Calculated properties

As2 Ga1 Li1 Zn1 [No. 115] was studied in r²SCAN, where its cell volume equals 97.30 Å³ and its number of formula units Z equals 1.
Cs1 O3 V1 [No. 57] was studied in vdW-DF3-opt2, where its cell volume V (20 atoms) equals 377.8 Å³ and its volume per atom equals 18.89 Å³.
Ga1 Ni6 Ta1 [No. 123] was studied in PBEsol, where its unit-cell volume equals 91.39 Å³ and its number of formula units Z equals 1.
Within PBEsol, B1 C1 K1 [No. 187] is found to have a volume of the conventional unit cell of 34.12 Å³ and a number of formula units Z of 1.